{"compound": "K2SeCl4I2", "space_group": "I4/mmm, #139", "method": "vdW-DF3-opt2", "volume of the unit cell [Å³]": 552.9, "number of atoms in the cell": 18}
{"compound": "AuYOS", "space_group": "Cmme, #67", "method": "HSE06 hybrid DFT", "unit cell volume (Z = 4) [Å³]": 282.8}
{"compound": "Nb2Co3Ag", "space_group": "R-3m", "method": "MACE-MPA-0 (machine-learned potential)", "unit cell volume (hexagonal axes) [Å³]": 253.1, "number of atoms in the cell": 18}
{"compound": "GaIn2Mg8", "space_group": "Immm, #71", "method": "r2SCAN meta-GGA", "unit cell volume [Å³]": 485.3, "number of formula units Z": 2}
{"compound": "In3Ag", "space_group": "P-3m1, #164", "method": "PBE+D3(BJ)", "cell volume [Å³]": 93.66, "number of formula units Z": 1}
{"compound": "OsO2", "space_group": "P42/mnm", "method": "PBE0", "volume of the unit cell (6 atoms) [Å³]": 64.32}
{"compound": "ZnSnO3", "space_group": "R3m", "method": "rev-vdW-DF2", "unit cell volume (hexagonal axes) [Å³]": 192.5, "number of formula units Z": 3, "volume per atom [Å³]": 12.83}
{"compound": "Sn5Ge3O8", "space_group": "I4mm, #107", "method": "r2SCAN meta-GGA", "unit cell volume [Å³]": 525.8, "number of formula units Z": 2, "volume per atom [Å³]": 16.43}
{"compound": "ordered Hf0.5Zr0.5Mo2", "space_group": "F-43m, #216", "method": "PET-OMat-S (machine-learned potential)", "unit cell volume [Å³]": 437.4, "number of atoms in the cell": 24}
{"compound": "Al2LaYO6", "space_group": "P-3m1, #164", "method": "MACE-MPA-0+D3(BJ) (machine-learned potential)", "unit cell volume [Å³]": 126.2, "number of formula units Z": 1, "volume per atom [Å³]": 12.62}
{"compound": "Cd3ZnS3Te", "space_group": "Cm", "method": "Stillinger-Weber (force field)", "volume of the unit cell (16 atoms) [Å³]": 409.6}
{"compound": "Mo6RhPt", "space_group": "P4/mmm", "method": "DFT (PBEsol)", "cell volume V (Z = 1) [Å³]": 119.9}
{"compound": "olivine NiLiAsO4", "method": "r2SCAN meta-GGA", "unit-cell volume [Å³]": 293.4, "number of atoms in the cell": 28}
{"compound": "Cu21Mn3Si3O32P5", "space_group": "P1, #1", "method": "r2SCAN meta-GGA", "cell volume (Z = 1) [Å³]": 734.1}
{"compound": "antiperovskite Lu3AlC", "space_group": "Pm-3m", "method": "SevenNet-l3i5 (machine-learned potential)", "volume of the conventional unit cell [Å³]": 107.1, "number of formula units Z": 1}
{"compound": "Cu3P", "space_group": "Pm-3m, #221", "method": "DFT-LDA", "unit cell volume (4 atoms) [Å³]": 78.18}